With r²SCAN, we obtain for O4 Pd1 Ru2 (P21/c, monoclinic) a net magnetic moment of 0.00 μB per atom. With HSE, we obtain for Ag1 O7 S2 (P-1, triclinic) an electronic permittivity of 3.30, a refractive index of 1.82, a birefringence of 0.494, a reflectance below the gap of 0.084 and an electronic polarisability of 15.8 Å³ per formula unit.